compound; symmetry; method; result
BiAlO3; R32; r2SCAN meta-GGA; volume of the unit cell (hexagonal axes, Z = 6) 364.6 Å³
TiNbMo2; Imm2; DFT (PBEsol); "volume of the unit cell 127.0 Å³; number of atoms in the cell 8"
BeSiSb2; I-42d; r2SCAN+rVV10; "volume of the unit cell (Z = 4) 389.1 Å³; volume per atom 24.32 Å³"
BaSc4Ru3Sb; P4/nmm; r2SCAN meta-GGA; volume of the unit cell (Z = 2) 394.0 Å³
AgMnF6; P-1; r2SCAN+U; volume of the unit cell (Z = 1) 101.5 Å³
Cr3Mo2WB6; C2; r2SCAN meta-GGA; volume of the unit cell (24 atoms) 223.9 Å³
Y3Ge3Si2; P-62m; r2SCAN meta-GGA; volume of the unit cell (8 atoms) 166.8 Å³
Au3InAl2; P4/mmm; r2SCAN meta-GGA; "volume of the unit cell 107.9 Å³; number of formula units Z 1; volume per atom 17.99 Å³"